Computed values

When ZnGe(PO4)2 (C2/m) (at 300 K) is calculated with r²SCAN, the median lifetime of heat-carrying phonons along the direction of highest thermal conductivity is 1.4 ps.